First-principles data

Mg2B2O5 in P21/c; r2SCAN meta-GGA; electron m* (∥ b): 0.40 m₀; electron effective mass m<sub>e</sub>* at 34° from a: 0.51 m₀; electron effective mass at 34° from the normal to the ab plane: 0.60 m₀